BaGa4O7 (P63/m); DFT-r2SCAN; average linear thermal expansivity at T = 300 K: 6.2 ppm/°C; mean α_L (300–1000 K): 7.6 ppm/°C; direction-averaged linear thermal expansivity at 300 K from a full quasi-harmonic calculation: 6.3 ppm/°C; thermodynamic Gruneisen parameter (300 K): 1.10; (∂P/∂T)_V at 300 K: 2.7 MPa/K; zero-point volume expansion: 0.68 % of volume
hexagonal perovskite Ta4Ba5O15; DFT-r2SCAN; average linear thermal expansivity at T = 300 K: 10.8 ppm/°C; mean α_L (300–1000 K): 11.7 ppm/°C; direction-averaged linear thermal expansivity at 300 K from a full quasi-harmonic calculation: 11.6 ppm/°C; thermodynamic Gruneisen parameter (300 K): 1.72; (∂P/∂T)_V at 300 K: 4.0 MPa/K; zero-point volume expansion: 0.57 % of volume